First-principles data

trigonal Ba$_3$MgCd$_5$As$_6$ [No. 157] was studied in HSE06, where its p-type Fermi surface complexity factor calculated with the HSE06 hybrid functional equals 0.9, its hole mass m$_h$ along the lowest-mass direction with the HSE06 hybrid functional equals 0.27 m₀, its HSE06-calculated hole mass m$_h$ along the highest-mass direction equals 0.58 m₀, its HSE06 minimum direct VB1–VB2 splitting near the VBM equals 0.07 eV, its assured valence-band Fermi surface complexity factor N$_v$*K* from HSE06 equals 0.9 and its assured valence-band density of states effective mass at the HSE06 level equals 0.30 m₀. monoclinic Cu$_2$ZnSiTe$_2$Se$_2$ [No. 5] was studied in HSE06, where its p-type Fermi surface complexity factor calculated with the HSE06 hybrid functional equals 1.0, its hole mass m$_h$ along the lowest-mass direction with the HSE06 hybrid functional equals 0.37 m₀, its HSE06-calculated hole mass m$_h$ along the highest-mass direction equals 0.84 m₀, its HSE06 minimum direct VB1–VB2 splitting near the VBM equals 0.06 eV, its assured valence-band Fermi surface complexity factor N$_v$*K* from HSE06 equals 1.0 and its assured valence-band density of states effective mass at the HSE06 level equals 0.51 m₀.